When hexagonal Ba2CuZnGe2 (#187) is calculated with PET-OMAD-S (machine-learned potential), the volume of the unit cell (Z = 1) is 155.8 Å³.
We ran PBE+D3(BJ) on BiSbSeTe2 (R3m) and found that its volume of the unit cell (hexagonal axes, Z = 3) is 456.0 Å³ and its volume per atom is 30.40 Å³.